Simulation summary

Task: estimate the optB88-vdW result for In2Al3P4Sb in Imm2.
Answer: average volume per atom 25.1 Å^3/atom

Task: estimate the DFT (r2SCAN) result for ZrCoRhGa in F-43m.
Answer: ΔEf -0.68 eV per atom

Task: estimate the DFT (r2SCAN) result for Mg2SbN in R-3m.
Answer: Sb 5s projected DOS at the Fermi level (states/eV per Sb atom) 0.035, Sb 5p projected DOS at the Fermi level (states/eV per Sb atom) 0.33 and N 2p projected DOS at the Fermi level (states/eV per N atom) 0.016

Q: What does r²SCAN+U give for Tl2MgVCl6 in P2_1/c?
A: The ΔEf is -1.60 eV per atom.

Task: estimate the DFT (r2SCAN) result for HoAlO3 in Pm-3m (remark: 4f moments left out).
Answer: magnetization M 0.00 μB/atom

Task: estimate the r²SCAN with HSE06 band edges result for a v_O center in LSO (Lu2SiO5) (Wyckoff position 8f (0.09, 0.49, 0.14), at the chemical potential limit most favorable to the defect) (remark: further charges may be stable).
Answer: defect formation enthalpy with the Fermi energy at midgap 0.53 eV

Q: What does HSE06+SOC give for electrons in BaMgSnSb2 in Cmc21?
A: The peak thermoelectric power factor per relaxation time at 300 K is 1.6 ×10¹⁰ W/(m K² s), the peak thermoelectric power factor per relaxation time at 600 K is 5.4 ×10¹⁰ W/(m K² s) and the peak thermoelectric power factor per relaxation time at 900 K is 11 ×10¹⁰ W/(m K² s).

Q: What does DFT (r2SCAN) give for La3Pd4Al4 in Immm?
A: The electric field gradient Vzz at Al is 1.21 ×10²¹ V/m², the Al quadrupolar asymmetry parameter ηQ is 0.85, the Al NQCC (absolute value) is 4.29 MHz and the maximum aluminum nuclear quadrupole resonance (NQR) frequency is 1.16 MHz.

Q: What does r²SCAN+rVV10 shifted to the HSE06 gap give for AuScSnTe3 in P21/m?
A: The calculated absorption onset relative to the band gap is 0.19 eV, the direct absorption edge (α = 10 μm⁻¹) is 1.60 eV, the direct absorption coefficient at 589 nm is 38 per μm and the maximum theoretical PV efficiency for a 0.5-micrometer-thick absorber (direct absorption only) is 18.6 %.

Q: What does DFT (r2SCAN) give for Y2RuGa6 in P-3m1?
A: The real part of the dielectric constant at a wavelength of 633 nm is 2.0 and the imaginary part of the dielectric constant at a wavelength of 633 nm is 22.

Task: estimate the DFT (r2SCAN) result for a random solid solution of Fe0.5Mn0.5Pd in P4/mmm.
Answer: mean abs. μ_spin in Fe spheres 3.30 Bohr magnetons, mean abs. μ_spin in Mn spheres 4.08 Bohr magnetons and mean abs. μ_spin in Pd spheres 0.36 Bohr magnetons

Q: What does DFT (r2SCAN) give for a Fe_Si center in amorphous Si36.36N18.18O45.45 (at.%) (averaged over sites) (remark: the same calculation in HSE06 failed its lab check in oxides; a learned potential made the glass)?
A: The transition level ε(+/0) measured from the VBM is -0.26 eV, the transition level ε(0/−) measured from the VBM is 0.85 eV and the transition level ε(−/2−) measured from the VBM is 3.94 eV.

Task: estimate the r²SCAN+rVV10 result for FeBi in P6_3/mmc.
Answer: ρ 10.41 g/cc, energy relative to the most stable decomposition products 352 meV/atom, energy of cohesion 3.38 eV per atom and density of states at the Fermi level 0.46 per eV per atom

Task: estimate the r²SCAN+rVV10 result for Ir(001) on an In2O3(01−12) (corundum type) substrate.
Answer: separation between the metal and substrate slabs 1.58 Å

Q: What does r²SCAN+rVV10 give for Ba2Hg in I4/mmm?
A: The dip position in the reflection spectrum is 480 nm and the reflectivity at the dip is 45 %.

Q: What does DFT (r2SCAN) give for Ta8Sn in R-3?
A: The average volume per atom is 18.4 Å^3/atom.